DFT results

CuNi2F6 (C2/m) / HSE06 / max abs(m) in Ni atomic spheres 1.75 μ_B / max abs(m) in Cu atomic spheres 0.84 μ_B
monoclinic Ti₄RhPt₃ intermetallic (#6) / r2SCAN / Re(ε) at 633 nm 8.2 / ε2 at 633 nm 23
rhombohedral sodium cobalt chromium oxide Na₃CoCr₃O₈ (#166) / r2SCAN+U / nearest-neighbour Co–O distance 1.91 Å / nearest-neighbour Cr–O distance 2.00 Å / nearest-neighbour Na–O distance 2.34 Å
C7H14ClNO6 (P-1) / r2SCAN+rVV10 / elastic tensor component C11 21.4 GPa / elastic tensor component C12 15.2 GPa / elastic tensor component C13 11.3 GPa / elastic tensor component C22 25.3 GPa / elastic tensor component C23 8.0 GPa / elastic tensor component C33 23.4 GPa
monoclinic copper scandium sulfide CuSc₆S₅ (#12) / r2SCAN / Re(ε) at 633 nm -6.8 / ε2 at 633 nm 9.7
orthorhombic manganese aluminum germanide MnAl₃Ge (#25) / r2SCAN / calculated density 4.18 g/cc / ΔE vs. competing phases 95 meV per atom / E_coh per atom 3.66 eV atom⁻¹ / DOS(EF) 0.36 per eV per atom
K4Zn2GeSi (Amm2) / r2SCAN / bulk modulus divided by modulus of rigidity 1.92 / longitudinal speed of sound 3.49 km/s / shear sound velocity 1.93 km/s / average acoustic velocity 2.15 km/s / Debye temperature 205 K / minimum lattice thermal conductivity κ_min 0.42 W m⁻¹ K⁻¹
hexagonal LaPd₂Al intermetallic (#194) / r2SCAN / reflectance at a wavelength of 450 nm 38 % / reflectance at a wavelength of 550 nm 43 % / reflectance at a wavelength of 633 nm 50 % / reflectance at a wavelength of 650 nm 52 %